Computed values

Mn6ZnGe (P-6m2) / DFT-PBEsol / net moment: 0.76 μB per atom
bismuth aluminum sulfide (BiAlS3) (P21/c, no. 14), holes / r²SCAN + spin-orbit coupling / Seebeck coefficient at 600 K (doping 1e+18 per cm³): 714 μV/K / Seebeck coefficient at 600 K (doping 1e+19 per cm³): 517 μV/K / Seebeck coefficient at 600 K (doping 1e+20 per cm³): 323 μV/K / Seebeck coefficient at 600 K (doping 1e+21 per cm³): 148 μV/K
Mo-Pt compound MoPt (P-6m2, no. 187) / DFT-PBEsol / resistivity at 300 K: 10.2 μΩ cm
barium strontium bismuth nitride (BaSr2BiN) (P4/mmm, no. 123) / r²SCAN+rVV10 / reflectance (450 nm): 33 % / reflectance (550 nm): 33 % / reflectance (633 nm): 32 % / reflectance (650 nm): 32 %
yttrium palladium arsenide (YPdAs) (Pnma, no. 62) / DFT-PBEsol / bulk modulus: 122 GPa
silver gold gallium sulfide (AgAuGa2S4) (I-4, no. 82) / r²SCAN shifted to the HSE06 gap / refractive index at long wavelengths: 2.60 / electronic permittivity: 6.75 / refractive index at 589 nm: 2.86 / birefringence at long wavelengths: 0.071 / birefringence at 589 nm: 0.189 / onset of direct absorption at 1 per μm: 1.72 eV
Zr2CTe (P63/mmc) / DFT-r2SCAN / nearest neighbours (Zr–C): 2.37 Å / nearest neighbours (Zr–Te): 2.97 Å
In2Si2Te3S3 (Cm, no. 8) / DFT-r2SCAN (remark: doubtful: it includes the strain energy of another functional's geometry) / energy of formation: -0.49 eV per atom
Ni3TiSb2P6O24 (R3, no. 146) / r²SCAN+U shifted to the HSE06 gap / calculated onset above band gap: 0.21 eV / onset of direct absorption at 10 per μm: 3.96 eV / direct absorption at 589 nm: 0.00 per μm / efficiency of an ideal solar cell 0.5 μm thick by direct absorption: 7.3 %
As2Se3 (Pnma, no. 62), Se on the As site (Se_As), site 4c at 0.37 0.25 0.96, in the growth that favours it most / r²SCAN+rVV10 with HSE06 band edges (remark: The perfect crystal gains by a distortion that a defect or a carrier set off in another calculation, so it is probably unstable at 0 K, and these numbers are for the undistorted form) / formation energy with Fermi level at valence band top (charge +1): 0.32 eV / formation energy with Fermi level at valence band top (charge 0): 1.21 eV / formation energy with Fermi level at valence band top (charge -1): 1.74 eV
double perovskite IrCaBa2O6, at 600 K / DFT-r2SCAN / cubic forces at classical thermal displacements percent of harmonic: 24 / four phonon percent of heat carrying phonons scattering: 46 / tunnelling percent of conductivity: 25
KPu2Br6 (P-31m) / r²SCAN+rVV10 / volume: 37.3 Å³ per atom